First-principles data

Within r²SCAN, YCoB4 (Pbam) is found to have a magnetic moment per formula unit of 0.00 μB.
CaCd3S4 (Pmn2_1) was studied in r2SCAN+rVV10, where its magnetic moment per formula unit equals 0.00 μB.
Within r²SCAN, La3Y2In3 (Immm) is found to have a magnetic moment per formula unit of 0.00 μB.
Sc3TaC4 (Pm-3m) was studied in r²SCAN, where its magnetic moment per formula unit equals 0.00 μB.
Within r²SCAN, Sr8Hf3Ge5O24 (I4/mmm) is found to have a magnetic moment per formula unit of 0.00 μB.
Within r²SCAN, Cs4GeSi3 (P-43n) is found to have a magnetic moment per formula unit of 0.00 μB.
Within GGA-PBEsol, Co2NiPtCu6 (Pm) (remark: another spin order may be lower) is found to have a magnetic moment per formula unit of 3.13 μB.
stannite-type CZTSe was studied in r²SCAN, where its magnetic moment per formula unit equals 0.00 μB.